Simulation summary

Calculations on monoclinic Ti4VPd in No. 12 with r²SCAN yield a magnitude of the Pd quadrupole coupling constant of 131 MHz and a highest zero-field quadrupole resonance frequency of the Pd nuclei of 37.3 MHz.
Calculations on Ca2MgCu3Sn4 in P-4m2 with r²SCAN yield a PDOS(EF) of calcium 3d orbitals per eV per atom of Ca of 0.27, a PDOS(EF) of copper 3d orbitals per eV per atom of Cu of 0.13, a PDOS(EF) of tin 5s orbitals per eV per atom of Sn of 0.042 and a PDOS(EF) of tin 5p orbitals per eV per atom of Sn of 0.59.